Calculated properties

compound  space group  theory  result
Pt4GeSi3  Pm, no. 6  PBEsol  volume of the conventional unit cell 121.8 Å³; number of formula units Z 1; volume per atom 15.22 Å³
CsPaCl5  C2/c, no. 15  r²SCAN+rVV10  volume of the unit cell 909.4 Å³; number of atoms in the cell 28
LaRuSi2  P21/m, no. 11  PBEsol  volume of the conventional unit cell (8 atoms) 149.4 Å³; volume per atom 18.67 Å³
K2NaTlBi2  Ibam, no. 72  r²SCAN+rVV10  cell volume 866.6 Å³; number of formula units Z 4
YSc2AlO6  R3, no. 146  PBEsol  cell volume V (hexagonal axes) 367.6 Å³; number of formula units Z 3; volume per atom 12.25 Å³
Nb6MoFe  I4/mmm  r2SCAN  cell volume (16 atoms) 269.8 Å³
Sn5Se2Te3  R-3m  r2SCAN  unit-cell volume (hexagonal axes, 30 atoms) 905.7 Å³
Na6CSe  P-6m2, no. 187  PET-MAD-S 1.6 (machine-learned potential)  volume of the unit cell (8 atoms) 178.1 Å³
TlAlH4  I-4m2, no. 119  MACE-MPA-0 (machine-learned potential)  conventional cell volume (12 atoms) 179.7 Å³
SrCu2O3  Cmmm, no. 65  PET-OMat-S (machine-learned potential)  conventional cell volume 163.9 Å³; number of formula units Z 2; volume per atom 13.66 Å³
Li2Sn2C3  R3m, no. 160  PBE  unit-cell volume (hexagonal axes, 21 atoms) 306.3 Å³; volume per atom 14.59 Å³
Pd3In2Sn3  R-3m  MACE-MPA-0 (machine-learned potential)  conventional cell volume (hexagonal axes) 507.5 Å³; number of atoms in the cell 24; volume per atom 21.15 Å³
Na2Li  Cmcm, no. 63  PBEsol  unit cell volume 370.5 Å³; number of atoms in the cell 12
Mo2CoNi2Si4  P-3m1, no. 164  SevenNet-l3i5 (machine-learned potential)  cell volume V 125.7 Å³; number of formula units Z 1; volume per atom 13.96 Å³
SnO2  Pnma, no. 62  r2SCAN  volume of the unit cell (12 atoms) 157.8 Å³
KNa2Sn2Cl7  Imm2, no. 44  r²SCAN+rVV10  unit-cell volume (Z = 2) 703.7 Å³